Task: estimate the r²SCAN result for monoclinic Er3FeSi3 [C2/m, no. 12].
Answer: second-order elastic constant C46 3.4 GPa

Q: What does r²SCAN give for monoclinic Cu2InIrO6 [C2/c, no. 15]?
A: The second-order elastic constant C46 is 3.6 GPa.

Q: What does r²SCAN+rVV10 give for C28H28CdCl2N8 [P-1]?
A: The second-order elastic constant C11 is 29.7 GPa, the second-order elastic constant C12 is 12.3 GPa, the second-order elastic constant C13 is 16.7 GPa, the second-order elastic constant C22 is 21.1 GPa, the second-order elastic constant C23 is 11.4 GPa and the second-order elastic constant C33 is 25.9 GPa.

Q: What does r²SCAN give for Ta4ZnAlC2 [P-6m2]?
A: The second-order elastic constant C11 is 353 GPa, the second-order elastic constant C12 is 134 GPa, the second-order elastic constant C13 is 129 GPa, the second-order elastic constant C33 is 310 GPa and the second-order elastic constant C44 is 125 GPa.

Q: What does r²SCAN give for wolframite-type gallium tantalate?
A: The second-order elastic constant C46 is -8.6 GPa.

Task: estimate the r²SCAN+rVV10 result for monoclinic C7H5O2I [P21, no. 4].
Answer: second-order elastic constant C44 9.0 GPa, second-order elastic constant C55 2.4 GPa, second-order elastic constant C66 8.1 GPa, second-order elastic constant C15 0.3 GPa, second-order elastic constant C25 1.6 GPa and second-order elastic constant C35 1.5 GPa

Q: What does r²SCAN give for scheelite-type sodium periodate [I41/a, no. 88]?
A: The second-order elastic constant C16 is -4.0 GPa.

Task: estimate the r²SCAN+rVV10 result for monoclinic Sn(SO4)2·2H2O [P21/c, no. 14].
Answer: second-order elastic constant C46 -12.5 GPa

Task: estimate the r²SCAN result for monoclinic Ca3Al2Ge4 [C2/m, no. 12].
Answer: second-order elastic constant C11 91.1 GPa, second-order elastic constant C12 29.6 GPa, second-order elastic constant C13 30.1 GPa, second-order elastic constant C22 85.0 GPa, second-order elastic constant C23 43.4 GPa and second-order elastic constant C33 92.7 GPa

Task: estimate the r²SCAN result for monoclinic BaMgZn [C2/m, no. 12].
Answer: second-order elastic constant C46 3.7 GPa

Task: estimate the r²SCAN+U result for monoclinic BaCr(AsO4)2 [C2/m, no. 12].
Answer: second-order elastic constant C11 99.5 GPa, second-order elastic constant C12 48.2 GPa, second-order elastic constant C13 26.1 GPa, second-order elastic constant C22 202 GPa, second-order elastic constant C23 51.0 GPa and second-order elastic constant C33 109 GPa

Task: estimate the r²SCAN+rVV10 result for rhombohedral Rb3CuSe2 [R-3c, no. 167].
Answer: second-order elastic constant C11 26.7 GPa, second-order elastic constant C12 14.8 GPa, second-order elastic constant C13 13.0 GPa, second-order elastic constant C33 32.5 GPa, second-order elastic constant C44 4.4 GPa and second-order elastic constant C14 -0.2 GPa

Q: What does r²SCAN give for orthorhombic YMnGe [Pnma, no. 62]?
A: The second-order elastic constant C44 is 75.4 GPa, the second-order elastic constant C55 is 55.3 GPa and the second-order elastic constant C66 is 73.8 GPa.

Q: What does r²SCAN give for cubic Hf6Ni7Al16 [Fm-3m, no. 225]?
A: The second-order elastic constant C11 is 267 GPa, the second-order elastic constant C12 is 85.8 GPa and the second-order elastic constant C44 is 117 GPa.

Task: estimate the r²SCAN result for tetragonal Y2IrZnC [P4/mmm, no. 123].
Answer: second-order elastic constant C11 205 GPa, second-order elastic constant C12 32.5 GPa, second-order elastic constant C13 59.7 GPa, second-order elastic constant C33 425 GPa, second-order elastic constant C44 45.4 GPa and second-order elastic constant C66 29.6 GPa

Q: What does r²SCAN+rVV10 give for monoclinic Rb2Nb2P2S11 [P21/m, no. 11]?
A: The second-order elastic constant C11 is 23.5 GPa, the second-order elastic constant C12 is 8.1 GPa, the second-order elastic constant C13 is 10.2 GPa, the second-order elastic constant C22 is 69.5 GPa, the second-order elastic constant C23 is 10.4 GPa and the second-order elastic constant C33 is 37.4 GPa.

Task: estimate the r²SCAN result for tetragonal Zr3MnIr2 [P4/mmm, no. 123].
Answer: second-order elastic constant C11 177 GPa, second-order elastic constant C12 144 GPa, second-order elastic constant C13 117 GPa, second-order elastic constant C33 200 GPa, second-order elastic constant C44 58.6 GPa and second-order elastic constant C66 59.6 GPa

Q: What does r²SCAN give for Y4Co2Zn3 [P2/m]?
A: The second-order elastic constant C44 is 38.9 GPa, the second-order elastic constant C55 is 30.8 GPa, the second-order elastic constant C66 is 26.8 GPa, the second-order elastic constant C15 is 3.1 GPa, the second-order elastic constant C25 is 0.1 GPa and the second-order elastic constant C35 is -8.6 GPa.

Q: What does r²SCAN give for tetragonal LaScB12 [P4/mmm, no. 123]?
A: The second-order elastic constant C11 is 478 GPa, the second-order elastic constant C12 is 24.2 GPa, the second-order elastic constant C13 is 23.3 GPa, the second-order elastic constant C33 is 477 GPa, the second-order elastic constant C44 is 30.6 GPa and the second-order elastic constant C66 is 50.6 GPa.

Q: What does r²SCAN give for rhombohedral CrSnSe3 [R-3, no. 148]?
A: The second-order elastic constant C15 is 0.0 GPa.

Task: estimate the r²SCAN result for orthorhombic RuPdGaAl [Pmmm, no. 47].
Answer: second-order elastic constant C11 298 GPa, second-order elastic constant C12 161 GPa, second-order elastic constant C13 154 GPa, second-order elastic constant C22 334 GPa, second-order elastic constant C23 113 GPa and second-order elastic constant C33 318 GPa

Task: estimate the r²SCAN result for tetragonal Y2AsP [P4/mmm, no. 123].
Answer: second-order elastic constant C11 162 GPa, second-order elastic constant C12 64.9 GPa, second-order elastic constant C13 29.2 GPa, second-order elastic constant C33 199 GPa, second-order elastic constant C44 48.6 GPa and second-order elastic constant C66 84.6 GPa

Q: What does r²SCAN give for triclinic VO2F (vanadium dioxyfluoride) [P1, no. 1]?
A: The second-order elastic constant C44 is 16.4 GPa, the second-order elastic constant C55 is 62.8 GPa, the second-order elastic constant C66 is 49.4 GPa, the second-order elastic constant C14 is -3.0 GPa, the second-order elastic constant C15 is -3.7 GPa and the second-order elastic constant C16 is -11.5 GPa.

Q: What does r²SCAN give for tetragonal ScRhPtIn [I-4m2, no. 119]?
A: The second-order elastic constant C11 is 232 GPa, the second-order elastic constant C12 is 124 GPa, the second-order elastic constant C13 is 132 GPa, the second-order elastic constant C33 is 236 GPa, the second-order elastic constant C44 is 88.5 GPa and the second-order elastic constant C66 is 103 GPa.